First-principles data

| Compound | Symmetry | Case | Theory | Third-order anharmonic force in classically sampled thermal configurations as a percent of the harmonic force | Percent of heat-carrying phonon scattering due to four-phonon processes | Tunnelling contribution as a percentage of thermal conductivity |
|---|---|---|---|---|---|---|
| Hf5Ge4 | Pnma | T/K = 300 | r²SCAN | 13 | 3 | 5 |